crystal; space group; system; theory; theoretical bandgap [eV]
Ba1 Rh2 Sb1 (101̄0) surface; R3̄m, rhombohedral; film thickness 7.8 Å; HSE06 hybrid DFT; 0.00
AuRh7; Fm-3m; -; HSE06 hybrid DFT; 0.00
LiMn2I6; P-31m; -; HSE06 hybrid DFT; 0.00
Cs3InBi2; Ibam; -; G0W0 with spin-orbit coupling; 0.58
In1 O2 Ti4 Zn1; P6̄m2, hexagonal; (101̄0) biaxial strain, ε = +2.4%; HSE06 hybrid DFT; 0.00
C2 N3 Ru2 Si3; R3m, rhombohedral; under 16 GPa; DFT (PBEsol); 0.00
Ag1 Br5 Fr2; I4mm, tetragonal; -; HSE06 hybrid DFT; 0.94
SbOF; P21/m; -; r2SCAN+rVV10; 3.61